First-principles data

crystal	symmetry	theory	result
CoFe2IrY2	C2/m, #12	DFT-r2SCAN	unit cell volume 201.6 Å³; number of atoms in the cell 12
Cr2SiMoC4	P3m1	DFT-r2SCAN	unit cell volume (Z = 1) 91.43 Å³
Ca2Tl3Al	Cm	BEEF-vdW	unit cell volume 351.5 Å³; number of formula units Z 2
Co4Fe7Si5	P-43m, #215	DFT-r2SCAN	unit cell volume (Z = 1) 170.1 Å³